Q: What does GGA-PBE give for B2 ScAg?
A: The unit cell volume is 40.59 Å³ and the number of formula units Z is 1.

Task: estimate the PET-OMAD-S (machine-learned potential) result for W$_5$Mo$_4$ (space group #139).
Answer: volume of the unit cell (Z = 2) 279.8 Å³

Q: What does r2SCAN meta-GGA give for MgAg$_6$Zn$_5$ (space group #65)?
A: The cell volume is 380.4 Å³ and the number of formula units Z is 2.

Q: What does GGA-PBEsol give for Sr$_2$AuPd$_3$Ga$_4$ (space group #115)?
A: The volume of the conventional unit cell is 199.8 Å³ and the number of atoms in the cell is 10.

Q: What does GGA-PBEsol give for CuGaSeS (space group #81)?
A: The unit cell volume is 317.7 Å³ and the number of formula units Z is 4.

Task: estimate the SevenNet-l3i5 (machine-learned potential) result for TiV$_3$Mn$_4$B$_4$ (space group #38).
Answer: conventional cell volume (24 atoms) 233.3 Å³ and volume per atom 9.719 Å³

Q: What does r²SCAN+rVV10 give for Zr$_8$O$_2$N (space group #164)?
A: The volume of the unit cell (11 atoms) is 202.4 Å³.

Q: What does r2SCAN meta-GGA give for LiSr$_2$HgSnBi (space group #156)?
A: The volume of the unit cell (Z = 1) is 180.5 Å³ and the volume per atom is 30.08 Å³.

Task: estimate the r2SCAN meta-GGA result for Hf$_3$Pd$_4$Ge$_2$Si$_2$ (space group #71).
Answer: cell volume V 357.7 Å³ and number of atoms in the cell 22

Task: estimate the PBE+D3(BJ) result for HAsTe3 (space group R-3).
Answer: volume of the conventional unit cell (hexagonal axes, Z = 6) 681.8 Å³

Task: estimate the r2SCAN meta-GGA result for Ti$_3$V$_3$N (space group #227).
Answer: unit cell volume (Z = 16) 1493 Å³

Task: estimate the r2SCAN meta-GGA result for CaCu$_2$ (space group #74).
Answer: volume of the unit cell 218.3 Å³ and number of atoms in the cell 12

Task: estimate the r2SCAN meta-GGA result for CdGa (space group #187).
Answer: volume of the unit cell 41.51 Å³ and number of formula units Z 1

Q: What does r2SCAN meta-GGA give for Ca$_2$CN$_2$BrI (space group #8)?
A: The unit-cell volume is 334.1 Å³ and the number of formula units Z is 2.

Task: estimate the vdW-DF-cx result for Mo$_3$Mn (space group #65).
Answer: cell volume V (8 atoms) 115.6 Å³

Task: estimate the MS-PBEl result for Sc$_3$AlN (space group #194).
Answer: unit cell volume 182.1 Å³, number of formula units Z 2 and volume per atom 18.21 Å³